When electrons in the conduction band of tetragonal ThGeO4 [I4_1/a, #88] is calculated with HSE06 + SOC, the Seebeck coefficient at 300 K and a carrier concentration of 1e+18 cm⁻³ is -405 μV/K, the Seebeck coefficient at 300 K and a carrier concentration of 1e+19 cm⁻³ is -214 μV/K, the Seebeck coefficient at 300 K and a carrier concentration of 1e+20 cm⁻³ is -72 μV/K and the Seebeck coefficient at 300 K and a carrier concentration of 1e+21 cm⁻³ is -70 μV/K.
We ran r2SCAN with HSE06 band edges on Mg on Cu's site in Na2CuH3 [Cmce] (in equilibrium with the phases into which the crystal would decompose) and found that its formation energy for E_F in the middle of the band gap is 1.10 eV.
We ran PET-OMat-S (machine-learned potential) on orthorhombic Ni3Au2AgGe2 [Amm2, #38] and found that its G_VRH is 25.81 GPa, its isotropic Young's modulus in the Voigt–Reuss–Hill (VRH) scheme is 71.45 GPa, its VRH Poisson's ratio is 0.384, its v_L (polycrystal) is 3.473 km s⁻¹, its transverse wave speed c_T in a polycrystalline solid is 1.507 km s⁻¹ and its Debye temperature from elastic constants is 205.3 K.
When rhombohedral Zr3TaSe8 [R-3m, #166] is calculated with r2SCAN+D4, the shear elastic modulus is 18 GPa and the Young's modulus is 46 GPa.
We ran r2SCAN on the (1 0 0) surface plane of tetragonal LaNi2SnP [P4/nmm, #129] (6.4 Å film) and found that its mean nearest-neighbor separation is 2.471 Å, its vertical distance between the film's topmost and bottommost nuclei is 4.567 Å and its smallest interatomic separation is 2.158 Å.
When monoclinic KLuP2O7 [P2_1/c, #14] is calculated with r2SCAN, the mean K Bader volume is 21.4 Å^3, the mean Lu Bader volume is 11.9 Å^3, the mean P Bader volume is 2.8 Å^3 and the mean O Bader volume is 17.3 Å^3.
When Nb2Mn [I4/mmm] is calculated with r2SCAN, the net magnetic moment μ is 0.00 μ_B/atom.
We ran r2SCAN with HSE06 band edges on substitutional tin on the arsenic site in tetragonal MgAs2 [I4_122, #98] and found that its unpaired electron count at charge +3 is 0.00, its unpaired electron count at charge +1 is 0.00, its unpaired electron count at charge 0 is 1 and its unpaired electron count at charge -1 is 0.00.
We ran r2SCAN on monoclinic La2BC2 [C2/m, #12] and found that its La 5d PDOS per atom integrated over occupied states is 1.9, its band center ε_5d − E_F of occupied La states is -2.86 eV, its La 4f PDOS per atom integrated over occupied states is 0.2, its band center ε_4f − E_F of occupied La states is -2.15 eV, its B 2p PDOS per atom integrated over occupied states is 2.3 and its C 2p PDOS per atom integrated over occupied states is 3.3.
We ran r2SCAN on HfCu4Al [F-43m] and found that its density ρ is 9.368 g/cm³, its mean nearest-neighbor separation is 2.571 Å, its a-axis lattice constant is 6.882 Å and its average distance from the Al site to its 16 nearest neighbors is 2.884 Å.
We ran r2SCAN on orthorhombic BaBiLiSSe2 [Cmcm, #63] and found that its density ρ is 5.688 g/cm³, its mean nearest-neighbor separation is 2.696 Å, its a-axis lattice constant is 4.273 Å, its lattice parameter b is 13.99 Å, its cell parameter along the c axis is 10.61 Å and its average distance from the Bi site to its 6 nearest neighbors is 2.909 Å.
We ran r2SCAN+rVV10 on monoclinic Cu2MnSnTe2Se2 [C2, #5] and found that its Sn 5p PDOS per atom integrated over occupied states is 2.1, its Te 5s PDOS per atom integrated over occupied states is 1.8, its centroid of the occupied Te 5s PDOS (E_VBM = 0) is -11.73 eV, its Te 5p PDOS per atom integrated over occupied states is 4.6, its centroid of the occupied Te 5p PDOS (E_VBM = 0) is -3.19 eV and its Se 4p PDOS per atom integrated over occupied states is 4.8.
When orthorhombic CsAg2VSe4 [Ama2, #40] is calculated with r2SCAN+rVV10, the mean Cs Bader volume is 38.5 Å^3, the mean Ag Bader volume is 22.6 Å^3, the mean V Bader volume is 10.6 Å^3 and the mean Se Bader volume is 34.6 Å^3.
When NiPd6Ga2 [Fmmm] is calculated with r2SCAN, the shear elastic modulus is 54.3 GPa, the Young's modulus is 147 GPa, the Poisson coefficient is 0.36, the density ρ is 10.9 g/cm³, the hydrostatic bulk modulus is 169 GPa and the universal anisotropy is 1.1.
We ran r2SCAN on monoclinic HfSn3O8 [P2/m, #10] and found that its lowest zone-centre optic mode frequency (negative when imaginary) is 93.10 cm-1, its lattice thermal conductivity at 300 K, averaged over x, y and z is 28.98 W/(m·K) and its average κ_L at 300 K (isotopically pure) is 29.83 W/(m·K).
We ran r2SCAN on orthorhombic CaLaNi [Cmcm, #63] and found that its second-order elastic constant C11 is 61.3 GPa, its second-order elastic constant C12 is 17.2 GPa, its second-order elastic constant C13 is 33.5 GPa, its second-order elastic constant C22 is 34.7 GPa, its second-order elastic constant C23 is 25.6 GPa and its second-order elastic constant C33 is 44.4 GPa.
We ran TASK on trigonal In2AlN3 [P-3m1, #164] (+2.4% biaxial strain in the (0001) plane, other dimensions held) and found that its calculated direct band gap is 1.860 eV.
We ran PET-OMat-S (machine-learned potential) on a neutral missing sulfur atom (site 10 of 10) in trigonal HfSn2Pt2S10 [P3m1, #156] (45-atom cell, from the pure elements) (remark: doubtful: it includes the strain energy of another functional's geometry) and found that its energy of formation is 3.35 eV.
When TlSbF4 [C2] is calculated with r2SCAN, the calculated direct band gap is 4.468 eV.
We ran r2SCAN on cubic Sr3Rh4Pb13 [Pm-3n, #223] and found that its Im ε_inter at ħω = 0.5 eV is 91, its Im ε_inter at ħω = 0.75 eV is 48, its Im ε_inter at ħω = 1 eV is 42, its Im ε_inter at ħω = 1.25 eV is 33, its Im ε_inter at ħω = 1.5 eV is 31 and its Im ε_inter at ħω = 2 eV is 22.
We ran r2SCAN on monoclinic SrTiV2O8 [C2/m, #12] (remark: without LO-TO splitting) and found that its ω_max(Γ) is 968 cm-1.
When orthorhombic HfZr2NiRh2Al3 [Amm2, #38] is calculated with r2SCAN, the unscreened free-carrier plasma energy ħω_p is 3.41 eV, the smallest principal Drude plasma energy ħω_p is 1.91 eV, the lowest-energy plasmon is 16.72 eV, the fraction of incident sunlight absorbed by an opaque specimen is 42 %, the visible light transmittance of a 10 nm film is 16 % and the width of the hyperbolic region is 0.00 eV.
When cubic Sc4Fe7Ge6 [Im-3m, #229] is calculated with r2SCAN, the formation energy per atom is -0.35 eV atom⁻¹.
We ran LDA on the (11-20) surface plane of rhombohedral InGaAl3Sb5 [R3m, #160] (6.6 Å film) (remark: doubtful: it includes the strain energy of another functional's geometry) and found that its surface energy is 0.69 J/m².